Ta3B4 in Immm, (121) facet; r²SCAN; surface energy 2.75 J/m²
La6SbO12 in R-3; HSE; calculated gap of one spin 5.36 eV
Sr2ZrSnO6 in P21/c; r²SCAN; energy above hull 0.0 meV/atom; cohesive energy 6.01 eV/atom; density 5.89 g/cm³; formation energy with spin-orbit coupling -3.050 eV/atom
AlGa4As3Sb2 in Cm, neutral missing As atom (next to 1 Al and 3 Ga), 30-atom simulation cell, with respect to the elemental phases; HSE (remark: doubtful: it includes the strain energy of another functional's geometry); defect formation energy 3.96 eV
Mg2ZnP2 in P3m1, P on Zn's site; r²SCAN with HSE06 band edges; unpaired electrons (charge +3) 0.00; unpaired electrons (charge +1) 0.00; unpaired electrons (charge -1) 0.00; unpaired electrons (charge -2) 1; unpaired electrons (charge -3) 0.00
PtLi6Na2O6 in R-3; r²SCAN + spin-orbit coupling; valence spin splitting 0.00 meV; valence spin splitting coefficient α 0.00 eV Å; conduction spin splitting 0.00 meV; conduction spin splitting coefficient α 0.00 eV Å
Eu2SrSbBr3 in P4/mmm, 151Eu Mössbauer spectrum; r²SCAN+rVV10; isomer shift against EuF3 (Eu) -12.7 mm/s; quadrupole coupling (Eu) -25.21 mm/s; field gradient Vzz (Eu) -20.1 ×10²¹ V/m²; field gradient's asymmetry (Eu) 0.04
Sn2In3Cu4Sb in P3m1; SevenNet-l3i5 (machine-learned potential); shear modulus (Hill average) 15.75 GPa; Young's modulus (Hill average) 43.60 GPa; elastic constant C11 80.87 GPa; elastic constant C12 55.33 GPa; elastic constant C13 51.39 GPa; elastic constant C33 88.42 GPa
AuZr2N in Cmcm; r²SCAN; bulk modulus 180 GPa
Mn12O7F17 in P1; r²SCAN+U; states at the Fermi level 0.14 per eV per atom
VAlLa3S7 in P6_3; r²SCAN; electrons per atom (filled shells, S 3p) 4.7; band centre from the valence band top (filled shells, S 3p) -3.15 eV
Sn3GeO8 in Immm; HSE; energy of formation -1.65 eV per atom
Zn2GaO2N in Cmc21, Mg on Ga's site, in equilibrium with the phases into which the crystal would decompose; r²SCAN with HSE06 band edges; formation energy with Fermi level at valence band top (charge 0) 2.98 eV; formation energy with Fermi level at valence band top (charge -1) 4.15 eV
Ti2ZrC2 in R-3m, (0001) facet, outermost layer Ti, subsurface C; r²SCAN; outer atoms move out from slab middle (Ti) -0.05 Å
OsMgSr2O6 in I4/m; HSE; calculated least direct gap 0.15 eV
Ba4SrAu2O8 in I4/mmm, holes; r²SCAN + spin-orbit coupling; Seebeck coefficient at 900 K (doping 1e+18 per cm³) 783 μV/K; Seebeck coefficient at 900 K (doping 1e+19 per cm³) 586 μV/K; Seebeck coefficient at 900 K (doping 1e+20 per cm³) 388 μV/K; Seebeck coefficient at 900 K (doping 1e+21 per cm³) 198 μV/K
Cd2CaP2 in P-3m1; r²SCAN shifted to the HSE06 gap; refractive index at long wavelengths 3.12; electronic permittivity 9.72; refractive index at 589 nm 3.66; birefringence at long wavelengths 0.002; birefringence at 589 nm 0.006; onset of direct absorption at 1 per μm 1.66 eV
CoCu2Sr2O2Se2 in I4/mmm, (101) facet, outermost layer half a layer of Sr, subsurface Cu, from the bulk band edges; r²SCAN; surface electron affinity 2.05 eV
PtNbTa3 in P2_1/m; r²SCAN; unscreened plasma energy of free electrons 4.23 eV; least unscreened plasma energy over polarisations 3.50 eV; lowest plasmon 21.89 eV; plasmonic quality −ε1/ε2 at 633 nm 0.24; sunlight absorbed by an opaque piece 35 %; daylight through a 10 nm film 18 %
Pd2IrMg3 in Cmmm; r²SCAN; calculated band gap 0.00 eV
Zn2AuPt in Cmmm; r²SCAN; resistivity times mean free path along worst axis 15.1 ×10⁻¹⁶ Ω m²
CaMg2Sn2 in I4/mmm; r²SCAN; energy of formation -0.41 eV per atom
GeV2O6 in P-1; r²SCAN+U; density 4.83 g/cm³; energy above competing phases 62 meV/atom
TaPaNa2N4 in P2/m; r²SCAN; electrons per atom (filled shells, Pa 6d) 1.9; band centre from the valence band top (filled shells, Pa 6d) -3.68 eV; electrons per atom (filled shells, Pa 5f) 1.6; band centre from the valence band top (filled shells, Pa 5f) -2.08 eV; electrons per atom (filled shells, Ta 5d) 2.6; band centre from the valence band top (filled shells, Ta 5d) -3.68 eV
ZnAg2F6 in P2_1/c; r²SCAN; volume 14.5 Å³ per atom
amorphous C79H21 at 2.171 g/cm³; r²SCAN+rVV10 (remark: a learned potential made the glass; this method failed its lab check; its conductivities tend to be low); Allen-Feldman thermal conductivity (100 K) 0.388 W/(m K); Allen-Feldman thermal conductivity (150 K) 0.686 W/(m K); Allen-Feldman thermal conductivity (200 K) 0.974 W/(m K); Allen-Feldman thermal conductivity (250 K) 1.23 W/(m K); Allen-Feldman thermal conductivity (400 K) 1.77 W/(m K); Allen-Feldman thermal conductivity (500 K) 1.99 W/(m K)
AgCs2F4 in Cmce; HSE; electronic permittivity 2.66; refractive index 1.63; birefringence 0.025; reflectance below the gap 0.057; electronic polarisability 12.6 Å³ per formula unit
Sc2Pd2O7 in Fd-3m; r²SCAN + spin-orbit coupling; undoped conductivity over relaxation time (900 K) 0.00046 ×10¹⁸ per Ω m s
AgLaOTe in P4/nmm; r²SCAN; field gradient Vzz (Ag) -1.88 ×10²¹ V/m²; field gradient's asymmetry (Ag) 0.00; field gradient Vzz (La) 12.4 ×10²¹ V/m²; field gradient's asymmetry (La) 0.00; quadrupole coupling size (La) 61.9 MHz; highest NQR line (La) 13.3 MHz
interface between TiAl2 and In2AsP(001); r²SCAN; interface energy 0.69 J/m²
CdHg2S3 in Cc, missing S atom, 4a site (0.37, 0.42, 0.12), most favorable growth conditions for the defect; r²SCAN+rVV10 with HSE06 band edges (remark: further charges may be stable); formation energy with Fermi level at valence band top (charge +2) -0.31 eV; formation energy with Fermi level at valence band top (charge 0) 1.17 eV
BiSn5Cu5Au in P1, neutral antisite Cu on the Sn sublattice (site 2 of 5), 24-site supercell; HSE; density of states within about 0.4 eV of the Fermi level 0.304 states/eV per atom